Calculations on tetragonal Ag1 Cs2 Nb1 O4 (I-4) with r2SCAN meta-GGA yield a first-neighbor distance r(Nb–O) of 1.86 Å, a first-neighbor distance r(Ag–O) of 2.33 Å and a first-neighbor distance r(Cs–O) of 2.95 Å. Calculations on orthorhombic Al1 Ir1 Y1 (Pbcm) with r2SCAN meta-GGA yield a first-neighbor distance r(Ir–Al) of 2.53 Å and a first-neighbor distance r(Y–Ir) of 2.87 Å. With r2SCAN meta-GGA, we obtain for monoclinic Cu8 K3 S4 Te2 (C2/m) a first-neighbor distance r(Cu–S) of 2.25 Å, a first-neighbor distance r(Cu–Te) of 2.63 Å and a first-neighbor distance r(K–S) of 3.18 Å. With r²SCAN+rVV10, we obtain for tetragonal silver tetrachlorogallate (P-42c) a first-neighbor distance r(Ga–Cl) of 2.19 Å and a first-neighbor distance r(Ag–Cl) of 2.56 Å. Calculations on Na2InPuI6 (R3) with r²SCAN+U yield a first-neighbor distance r(Pu–I) of 3.12 Å, a first-neighbor distance r(Na–I) of 3.19 Å and a first-neighbor distance r(In–I) of 3.39 Å. Calculations on tetragonal Au1 Sr1 Y1 (P4/nmm) with r2SCAN meta-GGA yield a first-neighbor distance r(Y–Au) of 2.94 Å and a first-neighbor distance r(Sr–Au) of 3.23 Å. Calculations on orthorhombic Cu1 O6 Pt3 (Cmmm) with r2SCAN meta-GGA yield a first-neighbor distance r(Pt–O) of 1.96 Å and a first-neighbor distance r(Cu–O) of 2.14 Å. Calculations on rhombohedral Li1 Mg2 Np1 O6 (R3) with r2SCAN meta-GGA yield a first-neighbor distance r(Np–O) of 2.01 Å, a first-neighbor distance r(Mg–O) of 2.03 Å and a first-neighbor distance r(Li–O) of 2.08 Å. Calculations on monoclinic La4 Sb3 Se1 (P2/c) with r²SCAN+rVV10 yield a first-neighbor distance r(La–Se) of 3.17 Å and a first-neighbor distance r(La–Sb) of 3.20 Å. With r2SCAN meta-GGA, we obtain for cubic Al1 Ca3 N1 (Pm-3m) a first-neighbor distance r(Ca–N) of 2.45 Å and a first-neighbor distance r(Ca–Al) of 3.46 Å. With r2SCAN meta-GGA, we obtain for orthorhombic Ga5 Rh2 Sc5 (Immm) a first-neighbor distance r(Rh–Ga) of 2.50 Å, a Ga–Ga nearest-neighbor distance of 2.53 Å and a first-neighbor distance r(Sc–Rh) of 2.77 Å. Calculations on HfCo4Ru (F-43m) with r2SCAN meta-GGA yield a Co–Co nearest-neighbor distance of 2.37 Å, a first-neighbor distance r(Hf–Co) of 2.79 Å and a first-neighbor distance r(Co–Ru) of 2.80 Å. Calculations on tetragonal In1 Pd14 Ti1 (P4/mmm) with r2SCAN meta-GGA yield a first-neighbor distance r(Ti–Pd) of 2.72 Å, a Pd–Pd nearest-neighbor distance of 2.75 Å and a first-neighbor distance r(Pd–In) of 2.78 Å. Calculations on triclinic C26H32N4O8Zn (P-1) with r²SCAN+rVV10 yield a first-neighbor distance r(H–O) of 0.99 Å, a first-neighbor distance r(N–H) of 1.02 Å, a first-neighbor distance r(H–C) of 1.08 Å, a first-neighbor distance r(C–O) of 1.22 Å, a C–C nearest-neighbor distance of 1.39 Å and a first-neighbor distance r(N–Zn) of 2.07 Å. Calculations on KEuW2O8 (C2/c) with r2SCAN meta-GGA yield a first-neighbor distance r(W–O) of 1.78 Å, a first-neighbor distance r(Eu–O) of 2.32 Å and a first-neighbor distance r(K–O) of 2.83 Å. Calculations on monoclinic Ba7 Bi4 O1 (C2/m) with r²SCAN+rVV10 yield a first-neighbor distance r(Ba–O) of 2.40 Å and a first-neighbor distance r(Ba–Bi) of 3.38 Å. With r²SCAN+rVV10, we obtain for monoclinic F4 Ge1 H6 N2 (P2_1/c) a first-neighbor distance r(N–H) of 1.02 Å, a first-neighbor distance r(H–F) of 1.80 Å and a first-neighbor distance r(Ge–F) of 1.81 Å. With r²SCAN+U, we obtain for orthorhombic strontium molybdate(IV) (Ibam) a first-neighbor distance r(Mo–O) of 1.98 Å and a first-neighbor distance r(Sr–O) of 2.60 Å. With r2SCAN meta-GGA, we obtain for cubic In1 Ir1 Ru1 Ti1 (F-43m) a first-neighbor distance r(Ru–In) of 2.72 Å, a first-neighbor distance r(Ti–Ir) of 2.72 Å and a first-neighbor distance r(Ti–Ru) of 2.72 Å. With r2SCAN meta-GGA, we obtain for monoclinic Au1 La2 Zn2 (C2/m) a Zn–Zn nearest-neighbor distance of 2.51 Å, a first-neighbor distance r(Au–Zn) of 2.69 Å, a first-neighbor distance r(La–Zn) of 3.08 Å and a first-neighbor distance r(La–Au) of 3.11 Å. Calculations on hexagonal Au1 In1 (P6_3/mmc) with r2SCAN meta-GGA yield an Au–Au nearest-neighbor distance of 2.82 Å and a first-neighbor distance r(Au–In) of 2.84 Å. With r2SCAN meta-GGA, we obtain for Rb2SnF8 (C2/m) a F–F nearest-neighbor distance of 1.41 Å, a first-neighbor distance r(Sn–F) of 1.97 Å and a first-neighbor distance r(Rb–F) of 2.81 Å. Calculations on PdV2Te6 (C2/m) with r²SCAN+rVV10 yield a first-neighbor distance r(Pd–Te) of 2.61 Å and a first-neighbor distance r(V–Te) of 2.71 Å. Calculations on tetragonal H10 Pu4 Th1 (I4/mmm) with r2SCAN meta-GGA yield a first-neighbor distance r(Pu–H) of 2.30 Å and a first-neighbor distance r(Th–H) of 2.35 Å.